| crystal | space group | functional | result |
|---|---|---|---|
| tetragonal Nd2O5S2Zr2 | I4/mmm | r²SCAN shifted to the HSE06 gap | long-wavelength refractive index 2.21; electronic contribution to the dielectric constant 4.87; n(589 nm) 2.28; double refraction at long wavelengths 0.006; birefringence at 589 nm 0.012; Abbe coefficient 23 |
| tetragonal Ba2OP2Sr2 | I4/mmm | r²SCAN+rVV10 shifted to the HSE06 gap | long-wavelength refractive index 2.61; electronic contribution to the dielectric constant 6.79; n(589 nm) 2.84; double refraction at long wavelengths 0.142; birefringence at 589 nm 0.001; photon energy at which the direct absorption coefficient reaches 1 μm⁻¹ 1.26 eV |